Computed values

With mBJ, we obtain for monoclinic HfSn3O8 (No. 3) (under 6 GPa pressure) a conduction-band effective mass of 0.38 m_0.
With r2SCAN+D3(BJ)-ATM, we obtain for monoclinic ordered Sr0.2Ca0.8O (No. 12) (remark: doubtful) a conduction-band effective mass of 0.55 m_0.
With HISS, we obtain for monoclinic Cs3LaSc2S6 (No. 8) (remark: doubtful) a conduction-band effective mass of 0.59 m_0.
Calculations on monoclinic RbFeNbS3 (No. 11) with r2SCAN meta-GGA yield a conduction-band effective mass of 0.98 m_0.